Sc-Ni-Al compound Sc3NiAl5 [P-62m, no. 189] | DFT-r2SCAN | energy above the convex hull: 0.0 meV/atom | energy of cohesion: 4.44 eV/atom | electronic DOS g(EF): 0.30 per eV per atom | γ_bare: 6.39 mJ/(mol K²) | ρ: 3.45 g/cm^3